With r2SCAN+U, we obtain for MgFeGeO4 (Imma) a m*_h,∥c of 5.0 mₑ, a hole effective mass along the b axis of 14 mₑ and a hole effective mass along the a axis of 21 mₑ. With r2SCAN, we obtain for tetragonal YScO2S (P4mm, #99) a hole effective mass in the ab plane of 0.88 mₑ and a m*_h,∥c of 3.2 mₑ. Calculations on triclinic C5H8N4O6 (P-1, #2) with r2SCAN+rVV10 yield a hole eff. mass (18° from [101]) of 3.3 mₑ, a hole eff. mass (18° from [1−1−1]) of 7.6 mₑ and a hole mass 17° off the (010) normal of 16 mₑ. With r2SCAN, we obtain for CdZnS2 (P-4m2) a hole effective mass in the ab plane of 0.69 mₑ and a m*_h,∥c of 0.86 mₑ. Calculations on tetragonal Hf3Ni4Bi4 (I-42m, #121) with r2SCAN yield a hole effective mass in the ab plane of 0.46 mₑ and a m*_h,∥c of 4.7 mₑ. Calculations on trigonal KCoSbF6 (P3, #143) with r2SCAN+U yield a hole effective mass in the ab plane of 3.3 mₑ. With r2SCAN, we obtain for monoclinic Mg2TaN3 (C2/m, #12) a hole effective mass along the b axis of 0.61 mₑ, a hole effective mass at 2° from the a axis of 0.62 mₑ and a hole effective mass at 2° from the normal to the ab plane of 2.0 mₑ. Calculations on C12H6N4 (P-1) with r2SCAN+rVV10 yield a hole effective mass at 10° from the c axis of 0.75 mₑ, a hole effective mass at 19° from the a axis of 7.8 mₑ and a hole mass 11° off the (010) normal of 35 mₑ. With r2SCAN+rVV10, we obtain for orthorhombic C2H6AlCl3Te (Pbcm, #57) a hole effective mass along the b axis of 1.1 mₑ, a hole effective mass along the a axis of 5.8 mₑ and a m*_h,∥c of 27 mₑ. With r2SCAN+rVV10, we obtain for monoclinic C14H15NO4 (C2/c, #15) a hole effective mass along the b axis of 0.93 mₑ and a hole effective mass at 2° from the c axis of 28 mₑ. Calculations on Cs2CaTa6Cl18 (R-3) with r2SCAN yield a hole effective mass in the ab plane of 16 mₑ and a m*_h,∥c of 4.5 mₑ. Calculations on monoclinic TlOsH2Br8 (C2/m, #12) with r2SCAN+rVV10 yield a hole effective mass at 2° from the c axis of 0.53 mₑ, a hole effective mass along the b axis of 1.3 mₑ and a m* of holes at 2° from the normal to (100) of 3.9 mₑ. With r2SCAN, we obtain for tetragonal Cs2AgNbO4 (I-4, #82) a hole effective mass in the ab plane of 4.9 mₑ and a m*_h,∥c of 4.7 mₑ. Calculations on SnP7 (P21/c) with r2SCAN yield a hole effective mass along the b axis of 0.28 mₑ, a hole eff. mass (9° from [10−1]) of 0.62 mₑ and a hole eff. mass (9° from [101]) of 1.9 mₑ. With r2SCAN+rVV10, we obtain for C5H6CdCl3N3O2 (C2/c) a hole effective mass along the b axis of 5.6 mₑ, a hole effective mass at 3° from the normal to the ab plane of 7.2 mₑ and a hole effective mass at 3° from the a axis of 14 mₑ. With r2SCAN+U, we obtain for orthorhombic MnFe3O5 (Cmcm, #63) a hole effective mass along the a axis of 5.0 mₑ and a hole effective mass along the b axis of 7.0 mₑ.